Computed values

monoclinic Tl₃YU₂Se₆ in C2/m, no. 12 / r2SCAN+rVV10 / net magnetic moment per f.u.: 0.00 Bohr magnetons
cubic Zn₄TeO₇ in F4̄3m, no. 216 / DFT (r2SCAN) / net magnetic moment per f.u.: 0.00 Bohr magnetons
orthorhombic Hf₃NiP₂ in Pnma, no. 62 / DFT (r2SCAN) / net magnetic moment per f.u.: 0.00 Bohr magnetons
cubic HfZrMnCo in F4̄3m, no. 216 / DFT (r2SCAN) / net magnetic moment per f.u.: 0.00 Bohr magnetons